K3NbBr2Cl6 (C2/m) by r2SCAN+rVV10 => K 3p orbital occupancy per atom 6.0, centroid of the occupied K 3p PDOS (E_VBM = 0) -12.17 eV, Nb 4d orbital occupancy per atom 3.4, Br 4p orbital occupancy per atom 5.8, centroid of the occupied Br 4p PDOS (E_VBM = 0) -0.30 eV, Cl 3p orbital occupancy per atom 5.4
V2Ru5Ir (Amm2) by DFT (r2SCAN) => V 3d orbital occupancy per atom 3.8, occupied V 3d band centre relative to E_F -2.05 eV, Ru 4d orbital occupancy per atom 7.2, occupied Ru 4d band centre relative to E_F -2.91 eV, Ir 5d orbital occupancy per atom 7.8, occupied Ir 5d band centre relative to E_F -3.61 eV